crystal	symmetry	functional	result
BaAg2Nb2O7 (barium silver niobium oxide)	#44	r2SCAN	theoretical E_g (nonpolar reference) 1.58 eV
Ca-Pd-Au compound Ca2Pd3Au4	#69	r2SCAN	reflectance at a wavelength of 450 nm 55 %; reflectance at a wavelength of 550 nm 61 %; reflectance at a wavelength of 633 nm 62 %; reflectance at a wavelength of 650 nm 63 %